DFT results

[DFT-r2SCAN] Hf2Rh2In [P4/mbm]: mean atoms-in-molecules (AIM) basin volume for Hf = 13.7 Å3, mean atoms-in-molecules (AIM) basin volume for Rh = 21.3 Å3, mean atoms-in-molecules (AIM) basin volume for In = 21.8 Å3
[r2SCAN+rVV10] ZnBa2P2 (110) surface [Ibam]: surface formation energy = 0.64 J m-2
[PBEsol+DMFT] Cd2Ti [P4/nmm]: largest screened d-shell local moment in the paramagnetic phase = 0.175 μ_B, maximum short-time (τ = 0) d-shell moment = 1.716 μ_B, quasiparticle mass enhancement factor m*/m_b = 1.180
[HSE06+SOC] Mg6Se5S [C2/m], electron carriers: thermoelectric power at 900 K and a carrier density of 1e+18 cm⁻³ = -579 uV/K, thermoelectric power at 900 K and a carrier density of 1e+19 cm⁻³ = -382 uV/K, thermoelectric power at 900 K and a carrier density of 1e+20 cm⁻³ = -194 uV/K
[MACE-MPA-0 (machine-learned potential)] Ge3Se4 [C2/m], +1.6% biaxial strain in the (010) plane, other dimensions held: strain energy per atom = 3.521 meV atom⁻¹, average in-plane stress (σ_xx + σ_yy)/2 (tensile > 0) = 1.415 GPa
[DFT-r2SCAN] Pb4ZrTi3O12 [I4mm], (100) surface, ending in ZrTi3O8 over Pb4O4 and, on the other side, ending in Pb4O4 over ZrTi3O8: mean surface energy γ = 0.85 J m-2, azimuthally averaged mean surface stress (tensile > 0) = 1.6 N/m
[DFT-r2SCAN] CrLa3C3 [Cmcm]: mean atoms-in-molecules (AIM) basin volume for La = 21.9 Å3, mean atoms-in-molecules (AIM) basin volume for Cr = 13.6 Å3, mean atoms-in-molecules (AIM) basin volume for C = 17.7 Å3
[DFT-HSE06] CuTiB (001) surface [Cmcm], 6.0 Å film: work function φ = 4.09 eV
[r2SCAN+rVV10 with HSE06 band edges] ZrNCl/CdI2 vdW heterojunction (remark: this method failed a lab check: barrier for holes): hole barrier from CdI2 into ZrNCl = 0.762 eV
[DFT-r2SCAN] AgLaOTe [P4/nmm]: static dielectric constant κ = 19.6
[r2SCAN+U] VSiO3 [C2/c]: elastic tensor component C11 = 257 GPa, elastic tensor component C12 = 113 GPa, elastic tensor component C13 = 88.6 GPa, elastic tensor component C22 = 225 GPa, elastic tensor component C23 = 95.4 GPa, elastic tensor component C33 = 287 GPa
[rVV10] Sn3S2Se4 [P3m1], +0.5% uniaxial strain along [0001]: calculated energy gap = 0.42 eV
[DFT-r2SCAN] YNb2Al4 [I4/mmm]: mean density of states in a window of roughly ±0.4 eV centred on E_F = 0.552 states/eV per atom
[HSE06+D3] C6H5FN2 [P-1]: calculated minimum vertical band gap = 4.717 eV
[DFT-r2SCAN] Sc3TlK2F12 [R-3m]: energy above hull (E_hull) = 50 meV atom⁻¹, E_coh = 5.19 eV atom⁻¹, mass density = 3.33 g/cc, formation energy E_f calculated with spin–orbit coupling (SOC) = -3.709 eV atom⁻¹
[DFT-PBEsol] In3NiMn2 [P4/mmm], +3% biaxial strain in the (110) plane, other dimensions held: mean nearest-neighbour distance = 2.773 Å, distance from nickel to the closest atom in its first coordination shell = 2.690 Å, d_max from Ni to its first coordination shell = 3.045 Å